First-principles data

According to PET-OMat-S (machine-learned potential), rhombohedral TlAgMnSnI₆ (R3) has a cell volume (hexagonal axes, Z = 3) of 1165 Å³ and a volume per atom of 38.83 Å³.

According to r2SCAN, tetragonal Y₂TiPd₃Ga₄ (P4̄m2) has a cell volume of 185.7 Å³ and a number of atoms in the cell of 10.

According to r2SCAN, monoclinic Zr₃TiPt₄Si₄ (Pm) has a cell volume of 191.6 Å³ and a number of formula units Z of 1.

At the r²SCAN+rVV10 level, HfTaMoSe6 (Pm) shows a cell volume (18 atoms) of 408.8 Å³ and a volume per atom of 22.71 Å³.

At the OFR2 level, hexagonal BaAuSn (P6₃/mmc) shows a cell volume (6 atoms) of 186.2 Å³.

According to PBEsol, monoclinic ScSbSe₃ (P2₁/m) has a cell volume (Z = 2) of 265.1 Å³.

At the PBEsol level, cubic LiCa₄P₃N₆ (Im3̄m) shows a cell volume (Z = 2) of 401.9 Å³.

According to r²SCAN+rVV10, monoclinic SnSiS₄ (C2/m) has a cell volume of 541.2 Å³, a number of formula units Z of 4 and a volume per atom of 22.55 Å³.

According to optB88-vdW, hexagonal TaVMo₂Se₈ (P6̄m2) has a cell volume of 263.9 Å³, a number of formula units Z of 1 and a volume per atom of 21.99 Å³.

At the HSE06 level, monoclinic sodium antimonite (C2/c) (remark: doubtful: it relaxed to a cell whose proportions differ from the given one's by over 8%) shows a cell volume (16 atoms) of 256.7 Å³.

At the r²SCAN+rVV10 level, MnIn15Se16S8 (P1) shows a cell volume (40 atoms) of 1295 Å³.

At the r²SCAN+U+rVV10 level, V3As2O9 (P4bm) shows a cell volume of 342.2 Å³ and a number of formula units Z of 2.

According to optB88-vdW, monoclinic TaNbAsP (Pc) has a cell volume of 136.0 Å³ and a number of formula units Z of 2.

According to r2SCAN, rhombohedral Li₄Zn₃S₅ (R3m) has a cell volume (hexagonal axes) of 611.6 Å³ and a number of formula units Z of 3.

According to PET-OMat-S (machine-learned potential), orthorhombic VGeO₄ (Cmmm) has a cell volume of 120.5 Å³ and a number of formula units Z of 2.

At the r2SCAN level, SrAu2Sn (Pnma) shows a cell volume (Z = 4) of 400.5 Å³.

At the r2SCAN level, tetragonal Ca₂Pt₃AgSi₄ (P4̄m2) shows a cell volume of 177.5 Å³ and a number of atoms in the cell of 10.

According to r2SCAN, rhombohedral LiSbTeO₆ (R3) has a cell volume (hexagonal axes, 27 atoms) of 296.2 Å³.

According to optB86b-vdW, orthorhombic Tl₂Cu₂SnS₄ (Ibam) has a cell volume of 813.2 Å³, a number of formula units Z of 4 and a volume per atom of 22.59 Å³.

At the MACE-MPA-0 (machine-learned potential) level, trigonal TiMo₂CrN₄ (P3m1) shows a cell volume (8 atoms) of 76.79 Å³.

According to PBEsol, tetragonal MgZr₂Ge (P4/mmm) has a cell volume (4 atoms) of 76.56 Å³.

At the SCAN level, trigonal Mg₂PI (P3m1) shows a cell volume (4 atoms) of 100.3 Å³.

At the PET-OMat-S (machine-learned potential) level, rhombohedral LiCrSe₂ (R3̄m) shows a cell volume (hexagonal axes) of 223.4 Å³ and a number of atoms in the cell of 12.

According to r2SCAN, Sr2CaAlN3 (P4/mmm) has a cell volume of 128.7 Å³ and a number of atoms in the cell of 7.